We ran DFT-PBE on Ni₂YGe₂ (I4/mmm) and found that its magnetic moment is 0.00 μB/formula unit.

We ran PBEsol+SOC on PdPtCoV (I4̄m2) (remark: doubtful) and found that its net moment per formula unit is 0.52 μB.

When BeHg₃Te₄ (I4̄2m) is calculated with r2SCAN+rVV10, the total magnetization per formula unit is 0.00 μB.

When Pt₃Fe₈Mn (P2/m) is calculated with DFT-r2SCAN (remark: not the ground state; doubtful: it relaxed to a cell whose proportions differ from the given one's by over 8%), the total spin moment is 28.65 μB/formula unit.

When CuMoTi (F4̄3m) is calculated with DFT-PBEsol (remark: another spin order may be lower), the magnetic moment per formula unit is 2.33 μB.

When Ga₃CuAs₂Te₂ (P4̄m2) is calculated with r2SCAN+rVV10, the total magnetic moment is 0.00 μB/formula unit.

We ran DFT-PBEsol on FeCo (Pm3̄m) and found that its magnetic moment is 4.42 μB per formula unit.

When RbMnN₃O₆ (R3) is calculated with r2SCAN+U, the net magnetic moment is 0.00 μB per formula unit.